Calculated properties

Q: What does HSE give for trigonal BiFS (P3m1)?
A: The computed band-gap energy is 2.12 eV.

Q: What does HSE give for braunite (Mn₇O₁₂Si)?
A: The computed band-gap energy is 1.60 eV.

Task: estimate the HSE12 result for NiAs-type NbS (uniaxial strain ε = -3% along [11̄00]).
Answer: computed band-gap energy 0.00 eV

Q: What does HSE give for PbMn(SO4)2 (P43212)?
A: The computed band-gap energy is 5.65 eV.

Q: What does HISS give for orthorhombic AsTeZn (Pmn2₁)?
A: The computed band-gap energy is 0.00 eV.

Task: estimate the N12-SX result for rhombohedral Au₂Cl₆CsRh (R3̄) (at p = 6 GPa).
Answer: computed band-gap energy 2.75 eV

Task: estimate the HSE12s result for orthorhombic PdPt₃Si₂ (C222).
Answer: computed band-gap energy 0.00 eV

Q: What does HSE give for monoclinic BBaCeS₄ (P2₁/m)?
A: The computed band-gap energy is 2.99 eV.

Q: What does HSE give for monoclinic Ca₃LaO₁₂V₄ (Pm)?
A: The computed band-gap energy is 0.00 eV.

Q: What does r²SCAN+D3(BJ) give for monoclinic CuInSe₂ (Pm) (at p = 0.5 GPa)?
A: The computed band-gap energy is 0.46 eV.
When CuInSe2 (I-42d) at ambient pressure is measured, the band gap is 1.0 eV.

Q: What does AM05 give for CrWN2 (Pmm2) (+1.6% biaxial strain in the (001) plane)?
A: The computed band-gap energy is 0.00 eV.

Q: What does DFT-LDA give for Cd3ZnIn2 (P4/mmm)?
A: The computed band-gap energy is 0.00 eV.

Task: estimate the r²SCAN result for tetragonal Ba₃Lu₂S₆ (I4/mmm).
Answer: computed band-gap energy 1.84 eV

Q: What does DFT-LDA give for MgSb2F8 (C2/m) (remark: doubtful: it relaxed to a cell whose proportions differ from the given one's by over 8%)?
A: The computed band-gap energy is 4.19 eV.

Task: estimate the r²SCAN+rVV10 result for monoclinic CaKO₄PbRb (P2/m).
Answer: computed band-gap energy 1.52 eV

Task: estimate the r²SCAN result for cubic Cu₃O₄P (P4̄3m).
Answer: computed band-gap energy 0.00 eV